Computed values

At the HSE06 level, silicon-site indium in a-HfSiO4 (site average) (remark: this method failed its lab check; a learned potential made the glass) shows an effective correlation energy U for charge state -2 of -0.36 eV.
According to HSE06, interstitial Cl in amorphous SrTiO3 (mean over sites) (remark: this method failed its lab check; a learned potential made the glass) has an effective correlation energy U for charge state 0 of -0.79 eV.